We ran HSE06 on Cd2Sn2AsP3 (space group C2) and found that its unit cell volume (16 atoms) is 418.7 Å³. We ran r2SCAN+rVV10 on orthorhombic BaH2 and found that its volume of the unit cell (12 atoms) is 217.8 Å³. When rhombohedral Mg4HgS5 (space group #166) is calculated with r2SCAN+rVV10, the unit cell volume (hexagonal axes) is 544.8 Å³, the number of formula units Z is 3 and the volume per atom is 18.16 Å³. When monoclinic RhCuAl (space group #10) is calculated with r2SCAN, the volume of the conventional unit cell is 153.4 Å³, the number of atoms in the cell is 12 and the volume per atom is 12.78 Å³. When orthorhombic In2GaP2As (space group #44) is calculated with PBE+D3, the unit cell volume (12 atoms) is 302.1 Å³ and the volume per atom is 25.18 Å³. We ran PET-OMat-S (machine-learned potential) on Hg2Cd3SSe4 (space group Imm2) and found that its volume of the conventional unit cell (20 atoms) is 589.3 Å³. We ran HSE06 on FeB-type ThSi and found that its cell volume is 193.6 Å³ and its number of formula units Z is 4. When rhombohedral CuCrS2 (space group #166) is calculated with MACE-MPA-0 (machine-learned potential), the volume of the conventional unit cell (hexagonal axes) is 223.7 Å³ and the number of formula units Z is 3. We ran PBEsol on HfSi (space group Fm-3m) and found that its cell volume (8 atoms) is 148.7 Å³. When BaTbAgTe3 (space group Cmcm) is calculated with r2SCAN+rVV10, the unit cell volume is 769.9 Å³ and the number of formula units Z is 4. We ran r2SCAN+D3(BJ)-ATM on tetragonal Hf8Pt (space group #139) and found that its volume of the unit cell is 373.4 Å³ and its number of atoms in the cell is 18. We ran PBE on orthorhombic Ni2PtPd (space group #47) and found that its volume of the conventional unit cell (Z = 1) is 53.30 Å³. We ran PBEsol on rhombohedral ScTlS2 (space group #166) and found that its volume of the conventional unit cell (hexagonal axes) is 267.0 Å³ and its number of formula units Z is 3. When Hf3ZrN4 (space group P4/mmm) is calculated with LDA, the unit-cell volume is 89.82 Å³ and the number of formula units Z is 1. When w-BN is calculated with rev-vdW-DF2, the conventional cell volume is 23.80 Å³ and the number of atoms in the cell is 4. We ran r2SCAN on orthorhombic Cu2SiSe3 (space group #36) and found that its cell volume (24 atoms) is 495.8 Å³.